Simulation summary

compound, symmetry, method, result
TaIr5Al4, "P4/mmm, no. 123", r2SCAN meta-GGA, mean Bader basin volume (Ta) 13.1 Å³; mean Bader basin volume (Ir) 21.9 Å³; mean Bader basin volume (Al) 4.1 Å³
Mg2Ag4Zn, "Cmmm, no. 65", r2SCAN meta-GGA, mean Bader basin volume (Mg) 7.2 Å³; mean Bader basin volume (Ag) 24.8 Å³; mean Bader basin volume (Zn) 15.8 Å³
Ca2Rh4AuSb3, "P-4m2, no. 115", r2SCAN meta-GGA, mean Bader basin volume (Ca) 14.1 Å³; mean Bader basin volume (Rh) 21.6 Å³; mean Bader basin volume (Au) 22.1 Å³; mean Bader basin volume (Sb) 23.2 Å³
C26H30N2NiO4P2S4, P-1, r2SCAN+rVV10, mean Bader basin volume (S) 30.4 Å³
C12H14N4O4, "Fdd2, no. 43", r2SCAN+rVV10, mean Bader basin volume (C) 9.6 Å³; mean Bader basin volume (H) 4.2 Å³; mean Bader basin volume (O) 17.4 Å³; mean Bader basin volume (N) 13.7 Å³
Th6Mn23-type Lu6Fe23, -, r2SCAN meta-GGA, mean Bader basin volume (Lu) 15.8 Å³; mean Bader basin volume (Fe) 14.3 Å³
CoGa2O4, "P4122, no. 91", r2SCAN+U, mean Bader basin volume (Co) 8.6 Å³; mean Bader basin volume (Ga) 7.8 Å³; mean Bader basin volume (O) 11.9 Å³
Y5S7, "C2/m, no. 12", r2SCAN meta-GGA, mean Bader basin volume (Y) 14.7 Å³; mean Bader basin volume (S) 28.8 Å³
Sr3Ir2O9, "R-3c, no. 167", r2SCAN meta-GGA, mean Bader basin volume (Sr) 16.2 Å³; mean Bader basin volume (Ir) 10.6 Å³; mean Bader basin volume (O) 12.5 Å³
HgGeI2, "R3m, no. 160", r2SCAN+rVV10, mean Bader basin volume (Hg) 42.5 Å³; mean Bader basin volume (Ge) 19.0 Å³; mean Bader basin volume (I) 40.8 Å³
Pu2TcIn, P4/mmm, r2SCAN meta-GGA, mean Bader basin volume (Pu) 21.9 Å³; mean Bader basin volume (Tc) 20.1 Å³; mean Bader basin volume (In) 27.1 Å³
MnPd5In4, "P4/mmm, no. 123", r2SCAN meta-GGA, mean Bader basin volume (Mn) 11.7 Å³; mean Bader basin volume (Pd) 18.6 Å³; mean Bader basin volume (In) 16.2 Å³